{"compound": "ordered Cs₀.₅K₀.₅CaSb", "space_group": "No. 99", "system": "temp. 300 K", "method": "r2SCAN+rVV10", "lattice thermal conductivity within one 100 nm grain (a) [W/(m K)]": 1.0, "lattice thermal conductivity within one 100 nm grain (b) [W/(m K)]": 1.0, "lattice thermal conductivity within one 100 nm grain (c) [W/(m K)]": 0.36}
{"compound": "PdNa₂O₃", "space_group": "No. 12", "system": "temp. 300 K", "method": "DFT (r2SCAN)", "lattice thermal conductivity within one 100 nm grain (a) [W/(m K)]": 10, "lattice thermal conductivity within one 100 nm grain (b) [W/(m K)]": 9.3, "lattice thermal conductivity within one 100 nm grain (c) [W/(m K)]": 5.1}
{"compound": "Au₂Sr₅O₈", "space_group": "No. 139", "system": "temp. 300 K", "method": "DFT (r2SCAN)", "lattice thermal conductivity within one 100 nm grain (a) [W/(m K)]": 3.2, "lattice thermal conductivity within one 100 nm grain (b) [W/(m K)]": 3.2, "lattice thermal conductivity within one 100 nm grain (c) [W/(m K)]": 3.8}
{"compound": "monoclinic CrBiO₃", "system": "temp. 600 K", "method": "r2SCAN+U", "lattice thermal conductivity within one 100 nm grain (a) [W/(m K)]": 1.7, "lattice thermal conductivity within one 100 nm grain (b) [W/(m K)]": 1.8, "lattice thermal conductivity within one 100 nm grain (c) [W/(m K)]": 1.6}
{"compound": "NaTlNiF6", "space_group": "P-31c", "system": "at 300 K", "method": "r2SCAN+U", "lattice thermal conductivity within one 100 nm grain (a) [W/(m K)]": 1.7, "lattice thermal conductivity within one 100 nm grain (b) [W/(m K)]": 1.7, "lattice thermal conductivity within one 100 nm grain (c) [W/(m K)]": 1.0}
{"compound": "SrCoOSe", "space_group": "P63mc", "system": "at 300 K", "method": "DFT (r2SCAN)", "lattice thermal conductivity within one 100 nm grain (a) [W/(m K)]": 6.5, "lattice thermal conductivity within one 100 nm grain (b) [W/(m K)]": 6.5, "lattice thermal conductivity within one 100 nm grain (c) [W/(m K)]": 3.1}
{"compound": "RbNaPb2As2", "space_group": "P3m1", "system": "at 300 K", "method": "r2SCAN+rVV10", "lattice thermal conductivity within one 100 nm grain (a) [W/(m K)]": 1.2, "lattice thermal conductivity within one 100 nm grain (b) [W/(m K)]": 1.2, "lattice thermal conductivity within one 100 nm grain (c) [W/(m K)]": 0.62}
{"compound": "Ba₂P₂TeO₉", "space_group": "No. 2", "system": "temp. 300 K", "method": "DFT (r2SCAN)", "lattice thermal conductivity within one 100 nm grain (a) [W/(m K)]": 1.1, "lattice thermal conductivity within one 100 nm grain (b) [W/(m K)]": 1.3, "lattice thermal conductivity within one 100 nm grain (c) [W/(m K)]": 1.1}
{"compound": "PdNd₂BaO₅", "space_group": "No. 127", "system": "temp. 600 K", "method": "DFT (r2SCAN)", "lattice thermal conductivity within one 100 nm grain (a) [W/(m K)]": 1.6, "lattice thermal conductivity within one 100 nm grain (b) [W/(m K)]": 1.6, "lattice thermal conductivity within one 100 nm grain (c) [W/(m K)]": 1.7}
{"compound": "ilmenite-type SnCdO₃", "system": "temp. 600 K", "method": "DFT (r2SCAN)", "lattice thermal conductivity within one 100 nm grain (a) [W/(m K)]": 3.1, "lattice thermal conductivity within one 100 nm grain (b) [W/(m K)]": 3.1, "lattice thermal conductivity within one 100 nm grain (c) [W/(m K)]": 2.2}
{"compound": "Cu2InAlS4", "space_group": "I-42m", "system": "at 600 K", "method": "DFT (r2SCAN)", "lattice thermal conductivity within one 100 nm grain (a) [W/(m K)]": 1.7, "lattice thermal conductivity within one 100 nm grain (b) [W/(m K)]": 1.7, "lattice thermal conductivity within one 100 nm grain (c) [W/(m K)]": 1.4}
{"compound": "PtBaF", "space_group": "No. 166", "system": "temp. 600 K", "method": "DFT (r2SCAN)", "lattice thermal conductivity within one 100 nm grain (a) [W/(m K)]": 2.8, "lattice thermal conductivity within one 100 nm grain (b) [W/(m K)]": 2.8, "lattice thermal conductivity within one 100 nm grain (c) [W/(m K)]": 0.93}
{"compound": "Sc₂Cu₂Ge₄O₁₃", "space_group": "No. 11", "system": "temp. 600 K", "method": "DFT (r2SCAN)", "lattice thermal conductivity within one 100 nm grain (a) [W/(m K)]": 1.5, "lattice thermal conductivity within one 100 nm grain (b) [W/(m K)]": 1.6, "lattice thermal conductivity within one 100 nm grain (c) [W/(m K)]": 2.3}
{"compound": "MgCa₂Li₄Si₂N₆", "space_group": "No. 12", "system": "temp. 600 K", "method": "DFT (r2SCAN)", "lattice thermal conductivity within one 100 nm grain (a) [W/(m K)]": 3.5, "lattice thermal conductivity within one 100 nm grain (b) [W/(m K)]": 3.1, "lattice thermal conductivity within one 100 nm grain (c) [W/(m K)]": 3.7}
{"compound": "Na₂Ge₃P₃", "space_group": "No. 12", "system": "temp. 300 K", "method": "DFT (r2SCAN)", "lattice thermal conductivity within one 100 nm grain (a) [W/(m K)]": 0.55, "lattice thermal conductivity within one 100 nm grain (b) [W/(m K)]": 2.8, "lattice thermal conductivity within one 100 nm grain (c) [W/(m K)]": 0.56}
{"compound": "hexagonal Ga₂S₃", "system": "temp. 600 K", "method": "DFT (r2SCAN)", "lattice thermal conductivity within one 100 nm grain (a) [W/(m K)]": 1.9, "lattice thermal conductivity within one 100 nm grain (b) [W/(m K)]": 1.9, "lattice thermal conductivity within one 100 nm grain (c) [W/(m K)]": 1.9}
{"compound": "Ca2(O2)F2", "space_group": "C2/m", "system": "at 300 K", "method": "DFT (r2SCAN)", "lattice thermal conductivity within one 100 nm grain (a) [W/(m K)]": 7.7, "lattice thermal conductivity within one 100 nm grain (b) [W/(m K)]": 7.3, "lattice thermal conductivity within one 100 nm grain (c) [W/(m K)]": 6.8}
{"compound": "Sr2FeO3", "space_group": "Immm", "system": "at 300 K", "method": "r2SCAN+U", "lattice thermal conductivity within one 100 nm grain (a) [W/(m K)]": 4.3, "lattice thermal conductivity within one 100 nm grain (b) [W/(m K)]": 5.5, "lattice thermal conductivity within one 100 nm grain (c) [W/(m K)]": 4.3}
{"compound": "BiMn₃B₄O₁₂", "space_group": "No. 5", "system": "temp. 300 K", "method": "r2SCAN+U", "lattice thermal conductivity within one 100 nm grain (a) [W/(m K)]": 3.7, "lattice thermal conductivity within one 100 nm grain (b) [W/(m K)]": 4.3, "lattice thermal conductivity within one 100 nm grain (c) [W/(m K)]": 2.2}
{"compound": "VAlGd₃S₇", "space_group": "No. 173", "system": "temp. 600 K", "method": "DFT (r2SCAN)", "lattice thermal conductivity within one 100 nm grain (a) [W/(m K)]": 0.73, "lattice thermal conductivity within one 100 nm grain (b) [W/(m K)]": 0.73, "lattice thermal conductivity within one 100 nm grain (c) [W/(m K)]": 1.2}
{"compound": "MgCa₂Sb₂", "space_group": "No. 36", "system": "temp. 600 K", "method": "r2SCAN+rVV10", "lattice thermal conductivity within one 100 nm grain (a) [W/(m K)]": 0.94, "lattice thermal conductivity within one 100 nm grain (b) [W/(m K)]": 0.63, "lattice thermal conductivity within one 100 nm grain (c) [W/(m K)]": 0.65}
{"compound": "ScAsO₃", "space_group": "No. 160", "system": "temp. 600 K", "method": "DFT (r2SCAN)", "lattice thermal conductivity within one 100 nm grain (a) [W/(m K)]": 4.1, "lattice thermal conductivity within one 100 nm grain (b) [W/(m K)]": 4.1, "lattice thermal conductivity within one 100 nm grain (c) [W/(m K)]": 2.5}
{"compound": "BeCdS₂", "space_group": "No. 122", "system": "temp. 300 K", "method": "DFT (r2SCAN)", "lattice thermal conductivity within one 100 nm grain (a) [W/(m K)]": 3.7, "lattice thermal conductivity within one 100 nm grain (b) [W/(m K)]": 3.7, "lattice thermal conductivity within one 100 nm grain (c) [W/(m K)]": 2.9}
{"compound": "Zn₂P₂S₆", "space_group": "No. 148", "system": "temp. 300 K", "method": "r2SCAN+rVV10", "lattice thermal conductivity within one 100 nm grain (a) [W/(m K)]": 1.3, "lattice thermal conductivity within one 100 nm grain (b) [W/(m K)]": 1.3, "lattice thermal conductivity within one 100 nm grain (c) [W/(m K)]": 0.57}
{"compound": "Al₂SbTe₄", "space_group": "No. 126", "system": "temp. 600 K", "method": "r2SCAN+rVV10", "lattice thermal conductivity within one 100 nm grain (a) [W/(m K)]": 0.54, "lattice thermal conductivity within one 100 nm grain (b) [W/(m K)]": 0.54, "lattice thermal conductivity within one 100 nm grain (c) [W/(m K)]": 0.94}
{"compound": "CrTeSe₄", "space_group": "No. 12", "system": "temp. 600 K", "method": "r2SCAN+rVV10", "lattice thermal conductivity within one 100 nm grain (a) [W/(m K)]": 1.2, "lattice thermal conductivity within one 100 nm grain (b) [W/(m K)]": 4.9, "lattice thermal conductivity within one 100 nm grain (c) [W/(m K)]": 3.8}
{"compound": "Ca2SnBr6", "space_group": "P-31m", "system": "at 300 K", "method": "r2SCAN+rVV10", "lattice thermal conductivity within one 100 nm grain (a) [W/(m K)]": 1.0, "lattice thermal conductivity within one 100 nm grain (b) [W/(m K)]": 1.0, "lattice thermal conductivity within one 100 nm grain (c) [W/(m K)]": 0.35}
{"compound": "SrSnP₂O₈", "space_group": "No. 15", "system": "temp. 600 K", "method": "DFT (r2SCAN)", "lattice thermal conductivity within one 100 nm grain (a) [W/(m K)]": 1.2, "lattice thermal conductivity within one 100 nm grain (b) [W/(m K)]": 1.9, "lattice thermal conductivity within one 100 nm grain (c) [W/(m K)]": 1.4}
{"compound": "CaAl2SiO6", "space_group": "Cc", "system": "at 600 K", "method": "DFT (r2SCAN)", "lattice thermal conductivity within one 100 nm grain (a) [W/(m K)]": 3.4, "lattice thermal conductivity within one 100 nm grain (b) [W/(m K)]": 3.5, "lattice thermal conductivity within one 100 nm grain (c) [W/(m K)]": 4.3}
{"compound": "Li₈GeO₆", "space_group": "No. 185", "system": "temp. 300 K", "method": "DFT (r2SCAN)", "lattice thermal conductivity within one 100 nm grain (a) [W/(m K)]": 5.2, "lattice thermal conductivity within one 100 nm grain (b) [W/(m K)]": 5.2, "lattice thermal conductivity within one 100 nm grain (c) [W/(m K)]": 4.7}
{"compound": "CrMgAgF₆", "space_group": "No. 163", "system": "temp. 300 K", "method": "r2SCAN+U", "lattice thermal conductivity within one 100 nm grain (a) [W/(m K)]": 2.4, "lattice thermal conductivity within one 100 nm grain (b) [W/(m K)]": 2.4, "lattice thermal conductivity within one 100 nm grain (c) [W/(m K)]": 1.1}
{"compound": "GeIrSe", "space_group": "P21", "system": "at 300 K", "method": "DFT (r2SCAN)", "lattice thermal conductivity within one 100 nm grain (a) [W/(m K)]": 7.9, "lattice thermal conductivity within one 100 nm grain (b) [W/(m K)]": 8.9, "lattice thermal conductivity within one 100 nm grain (c) [W/(m K)]": 8.5}